Formula, Space group, Case, Theory, Remark, Result
orthorhombic Ba2SiO4, Pnma, "O vacancy, site 4c at 0.49 0.25 0.58", DFT-HSE06, "further charges may be stable; From another starting structure this defect rearranged the whole cell, so a lower form exists, its energies are upper limits, and its levels may be wrong", transition level ε(-1/0) measured from the VBM 5.99 eV; transition level ε(-1/0) measured down from the CBM 0.43 eV; transition level ε(-2/-1) measured from the VBM 6.01 eV; transition level ε(-2/-1) measured down from the CBM 0.41 eV
a-Al2MgO4, -, "O self-interstitial, average over sites", DFT-HSE06, this method failed its lab check; a learned potential made the glass, transition level ε(-2/0) measured from the VBM 1.80 eV; transition level ε(-2/0) measured down from the CBM 3.37 eV
cubic InN, -, N monovacancy, r2SCAN with HSE06 band edges, -, transition level ε(0/+1) measured from the VBM 0.46 eV; transition level ε(0/+1) measured down from the CBM 0.01 eV
tetragonal Cd4Te2SeS, #121, S monovacancy, DFT-HSE06, further charges may be stable, transition level ε(0/+2) measured from the VBM 1.03 eV; transition level ε(0/+2) measured down from the CBM 0.35 eV
orthorhombic InAsS3, #36, "substitutional N on the S site, Wyckoff site 4a, x = 0, y = 0.08, z = 0.34", r2SCAN+rVV10 with HSE06 band edges, -, transition level ε(-1/0) measured from the VBM 0.01 eV; transition level ε(-1/0) measured down from the CBM 1.49 eV
MgGeN2, I-42d, N vacancy, DFT-HSE06, -, transition level ε(+2/+3) measured from the VBM 0.38 eV; transition level ε(+2/+3) measured down from the CBM 3.58 eV; transition level ε(+1/+2) measured from the VBM 0.43 eV; transition level ε(+1/+2) measured down from the CBM 3.53 eV; transition level ε(0/+1) measured from the VBM 2.76 eV; transition level ε(0/+1) measured down from the CBM 1.20 eV
rhombohedral SrAl2Sb2O7, #155, H interstitial, DFT-HSE06, further charges may be stable, transition level ε(-1/+1) measured from the VBM 3.27 eV; transition level ε(-1/+1) measured down from the CBM 1.11 eV
wurtzite ZnTe, #186, substitutional Ho on the Zn site, DFT-HSE06, 4f levels left out, transition level ε(-1/+1) measured from the VBM 1.98 eV; transition level ε(-1/+1) measured down from the CBM 0.37 eV
Th3P4-type Hf3N4, -, substitutional vanadium on the Hf site, r2SCAN with HSE06 band edges, -, transition level ε(0/+1) measured from the VBM 0.56 eV; transition level ε(0/+1) measured down from the CBM 1.39 eV; transition level ε(-1/0) measured from the VBM 1.19 eV; transition level ε(-1/0) measured down from the CBM 0.75 eV; transition level ε(-2/-1) measured from the VBM 1.81 eV
Ba4Sb6O19, I23, W on Sb's site, DD-RSH-CAM, further charges may be stable, transition level ε(0/+1) measured from the VBM 2.67 eV; transition level ε(0/+1) measured down from the CBM 1.60 eV
a-SnO2, -, "substitutional Br on the O site, average over sites", DFT-r2SCAN, the same calculation in HSE06 failed its lab check; a learned potential made the glass; only 3 of 6 sites gave a value, transition level ε(-1/+1) measured from the VBM 2.00 eV
monoclinic CsLiCN2, #13, N monovacancy, r2SCAN with HSE06 band edges, -, transition level ε(0/+1) measured from the VBM 3.21 eV; transition level ε(0/+1) measured down from the CBM 0.81 eV; transition level ε(-1/0) measured from the VBM 3.77 eV; transition level ε(-1/0) measured down from the CBM 0.25 eV
a-Nb2O5, -, "Cl interstitial, average over sites", DFT-HSE06, this method failed its lab check; a learned potential made the glass, transition level ε(0/+1) measured from the VBM 2.59 eV; transition level ε(0/+1) measured down from the CBM 1.73 eV; transition level ε(-1/0) measured from the VBM 1.38 eV; transition level ε(-1/0) measured down from the CBM 2.93 eV; transition level ε(-1/+1) measured from the VBM 1.98 eV; transition level ε(-1/+1) measured down from the CBM 2.33 eV
monoclinic Ga2O3, -, In-Be pair (In_{Ga}–Be_{Ga}), DFT-HSE06, -, transition level ε(0/+1) measured from the VBM 0.56 eV; transition level ε(0/+1) measured down from the CBM 3.62 eV; transition level ε(-1/0) measured from the VBM 1.16 eV; transition level ε(-1/0) measured down from the CBM 3.02 eV
NaCl-type SrSe, -, Sr monovacancy, r2SCAN+rVV10 with HSE06 band edges, -, transition level ε(-2/-1) measured from the VBM 0.98 eV; transition level ε(-2/-1) measured down from the CBM 2.08 eV
monoclinic Cu2In2SeS3, #5, "substitutional F on the S site, Wyck. 4c, x/a = 0.25, y/b = 0.74, z/c = 0.72", DFT-HSE06, further charges may be stable, transition level ε(-1/+1) measured from the VBM 1.04 eV; transition level ε(-1/+1) measured down from the CBM 0.04 eV
cubic Ru2HfSi, #225, substitutional B on the Si site, DFT-HSE06, -, transition level ε(-1/0) measured from the VBM 0.00 eV; transition level ε(-1/0) measured down from the CBM 0.84 eV
rhombohedral Na3Ag3W2O6F6, #148, "Na monovacancy, Wyckoff site 3a, x = 0, y = 0, z = 0", r2SCAN with HSE06 band edges, further charges may be stable, transition level ε(-1/0) measured from the VBM 1.15 eV; transition level ε(-1/0) measured down from the CBM 2.87 eV
monoclinic GaAlO3, #12, substitutional Mg on the Ga site, DFT-HSE06, further charges may be stable, transition level ε(-1/0) measured from the VBM 0.83 eV; transition level ε(-1/0) measured down from the CBM 4.36 eV
In2TiO5, Pnma, "In vacancy, site 4c at 0.1 0.25 0.08", DFT-HSE06, further charges may be stable, transition level ε(-3/-1) measured from the VBM 1.92 eV; transition level ε(-3/-1) measured down from the CBM 1.77 eV
cubic BaTaF7, #205, "substitutional S on the F site, Wyckoff position 24d at (0.05, 0.12, 0.26)", DFT-HSE06, further charges may be stable, transition level ε(+1/+3) measured from the VBM 3.28 eV; transition level ε(+1/+3) measured down from the CBM 4.79 eV; transition level ε(0/+1) measured from the VBM 3.89 eV; transition level ε(0/+1) measured down from the CBM 4.17 eV; transition level ε(-1/0) measured from the VBM 4.86 eV; transition level ε(-1/0) measured down from the CBM 3.21 eV
orthorhombic SrCaZnP2, #36, substitutional La on the Ca site, r2SCAN with HSE06 band edges, -, transition level ε(0/+1) measured from the VBM 0.97 eV; transition level ε(0/+1) measured down from the CBM 0.03 eV
trigonal BiI3, #162, H interstitial, DFT-HSE06, -, transition level ε(-1/+1) measured from the VBM 1.99 eV; transition level ε(-1/+1) measured down from the CBM 0.89 eV
tetragonal ZnCN2, #122, N on the Zn site, DD-RSH-CAM, -, transition level ε(-1/0) measured from the VBM 2.13 eV; transition level ε(-1/0) measured down from the CBM 4.18 eV
hexagonal La2O3, P-3m1, La vacancy, DFT-HSE06, further charges may be stable, transition level ε(-3/-1) measured from the VBM 1.46 eV; transition level ε(-3/-1) measured down from the CBM 3.82 eV
tetragonal Mg2NF, #141, F monovacancy, r2SCAN with HSE06 band edges, -, transition level ε(0/+1) measured from the VBM 2.29 eV; transition level ε(0/+1) measured down from the CBM 1.31 eV; transition level ε(-1/0) measured from the VBM 3.17 eV; transition level ε(-1/0) measured down from the CBM 0.43 eV
hexagonal La3MgAlS7, #173, Mg on the Al site, DD-RSH-CAM, -, transition level ε(-1/+1) measured from the VBM 0.87 eV; transition level ε(-1/+1) measured down from the CBM 2.88 eV
orthorhombic WMoS4, #35, substitutional Ni on the W site, r2SCAN+rVV10 with HSE06 band edges, -, transition level ε(0/+1) measured from the VBM 0.14 eV; transition level ε(0/+1) measured down from the CBM 1.40 eV; transition level ε(-1/0) measured from the VBM 0.55 eV; transition level ε(-1/0) measured down from the CBM 0.99 eV; transition level ε(-2/-1) measured from the VBM 1.08 eV; transition level ε(-2/-1) measured down from the CBM 0.46 eV
BaAgSeF, P4/nmm, Br on Se's site, r2SCAN with HSE06 band edges, further charges may be stable, transition level ε(-1/+1) measured from the VBM 2.02 eV; transition level ε(-1/+1) measured down from the CBM 0.25 eV
trigonal CdZnTe2, #156, H interstitial, DD-RSH-CAM, -, transition level ε(-1/+1) measured from the VBM 1.23 eV; transition level ε(-1/+1) measured down from the CBM 0.91 eV
α-quartz SiO2, -, Zr-C pair (Zr_{Si}–C_{Si}), DFT-HSE06, C_Si–Zr_Si(-2) has rearranged away from the named sites; the host may rearrange around C_Si–Zr_Si(-2), transition level ε(-2/-1) measured from the VBM 6.76 eV; transition level ε(-2/-1) measured down from the CBM 1.03 eV
triclinic Sc2S3, #2, "substitutional Zn on the Sc site, Wyck. 2i, x/a = 0.33, y/b = 0.33, z/c = 0", r2SCAN with HSE06 band edges, further charges may be stable, transition level ε(-1/+1) measured from the VBM 0.24 eV; transition level ε(-1/+1) measured down from the CBM 1.99 eV